First-principles data

SOGGA predicts that the Ag-Al compound Ag3Al5 (space group #35) has an electronic density of states near the Fermi level (within about 0.2 eV) of 0.359 states/eV per atom.
r²SCAN+rVV10 gives H2SI2 (space group #14) an E_coh of 2.23 eV/atom, a volumetric mass density of 3.65 g cm⁻³ and a DFT+SOC formation energy of -0.100 eV/atom.
r²SCAN+rVV10 gives the (110) surface of ZnMnAl4Se8 (space group P-4) (ending in ZnAlSe2 (out of ZnMnAl2Se4) over Al2Se4 and, on the other side, ending in MnAlSe2 (out of ZnMnAl2Se4) over Al2Se4) an average surface energy of 0.75 J/m^2, an energy of filled surface states above the top of the valence band of 0.49 eV, an offset of the empty surface band minimum below the bulk CBM of 0.29 eV and an average of the principal surface stresses (mean of both faces, tension positive) of 0.3 N/m.
r2SCAN meta-GGA gives GaZr on amorphous ZrO2 (remark: a learned potential made the glass) a vacuum work function of the separated metal slab of 3.518 eV and a rigid work of separation of 2.668 J/m^2.